Computed values

Be2Sn2As3P (C2)
functional: r2SCAN
Be-projected ⟨ω_ph⟩: 465 cm^-1
Sn-projected ⟨ω_ph⟩: 141 cm^-1
As-projected ⟨ω_ph⟩: 176 cm^-1
P-projected ⟨ω_ph⟩: 291 cm^-1

AgCaLaTe3 (P2_1/m, #11)
functional: r2SCAN+rVV10
Ag-projected ⟨ω_ph⟩: 84 cm^-1
Ca-projected ⟨ω_ph⟩: 166 cm^-1
La-projected ⟨ω_ph⟩: 97 cm^-1
Te-projected ⟨ω_ph⟩: 97 cm^-1

LaPdAs (P63/mmc)
functional: r2SCAN
centroid of the phonon DOS: 118 cm^-1
Debye temperature from the mean phonon frequency: 227 K
maximum phonon gap width Δω_max: 26 cm^-1
zero-point energy correction: 22.0 meV per atom
specific heat c_v at 298 K: 0.226 J g⁻¹ K⁻¹

IrNiO6Te (P-31c, #163)
functional: r2SCAN+U
Ni-projected ⟨ω_ph⟩: 182 cm^-1
Ir-projected ⟨ω_ph⟩: 197 cm^-1
Te-projected ⟨ω_ph⟩: 224 cm^-1
O-projected ⟨ω_ph⟩: 465 cm^-1

Ca2GaO5Rh (Cmc2_1, #36)
functional: r2SCAN
Ca-projected ⟨ω_ph⟩: 224 cm^-1
Ga-projected ⟨ω_ph⟩: 238 cm^-1
Rh-projected ⟨ω_ph⟩: 244 cm^-1
O-projected ⟨ω_ph⟩: 437 cm^-1

rutile O2Sn (P4_2/mnm, #136)
functional: r2SCAN
Sn-projected ⟨ω_ph⟩: 214 cm^-1
O-projected ⟨ω_ph⟩: 471 cm^-1

L21 AlNi2V
functional: r2SCAN
Ni-projected ⟨ω_ph⟩: 125 cm^-1
V-projected ⟨ω_ph⟩: 227 cm^-1
Al-projected ⟨ω_ph⟩: 311 cm^-1

Ag2GeS4Zn (Pmn2_1, #31)
functional: r2SCAN
Ag-projected ⟨ω_ph⟩: 70 cm^-1
Zn-projected ⟨ω_ph⟩: 139 cm^-1
Ge-projected ⟨ω_ph⟩: 206 cm^-1
S-projected ⟨ω_ph⟩: 259 cm^-1